Calculated properties

Calculations on monoclinic Ag2S2Se2SnSr [C2] with r²SCAN+rVV10 yield a vibrational entropy (50 K) of 67.2 J/(mol K), a vibrational entropy (100 K) of 149.6 J/(mol K), a vibrational entropy (200 K) of 263.2 J/(mol K), a vibrational entropy (298 K) of 337.6 J/(mol K), a vibrational entropy (600 K) of 473.6 J/(mol K) and a vibrational entropy (1000 K) of 574.4 J/(mol K).
With r²SCAN+rVV10, we obtain for rhombohedral MoSTe [R3m] a vibrational entropy (50 K) of 7.2 J/(mol K), a vibrational entropy (100 K) of 24.9 J/(mol K), a vibrational entropy (200 K) of 59.1 J/(mol K), a vibrational entropy (298 K) of 84.6 J/(mol K), a vibrational entropy (600 K) of 134.1 J/(mol K) and a vibrational entropy (1000 K) of 171.6 J/(mol K).
With r2SCAN, we obtain for rhombohedral AuFO [R-3] a vibrational entropy (50 K) of 11.7 J/(mol K), a vibrational entropy (100 K) of 29.1 J/(mol K), a vibrational entropy (200 K) of 56.4 J/(mol K), a vibrational entropy (298 K) of 77.7 J/(mol K), a vibrational entropy (600 K) of 123.0 J/(mol K) and a vibrational entropy (1000 K) of 159.6 J/(mol K).
With r2SCAN, we obtain for y-O7Si2Y2 a vibrational entropy (50 K) of 9 J/(mol K), a vibrational entropy (100 K) of 40 J/(mol K), a vibrational entropy (200 K) of 116 J/(mol K), a vibrational entropy (298 K) of 183 J/(mol K), a vibrational entropy (600 K) of 334 J/(mol K) and a vibrational entropy (1000 K) of 464 J/(mol K).